DFT results

Ni₂Cl₃Br [C2/m, no. 12] was studied in r2SCAN+rVV10 (remark: another spin order may be lower), where its magnetic moment per formula unit equals 4.00 μB.